formula & symmetry & method & remark & decomposition energy for Se(s) loss [eV per Se atom] \\
\hline
AlGeSe & P$\bar{3}$m1 & r2SCAN+rVV10 & the crystal is unstable & 1.73 \\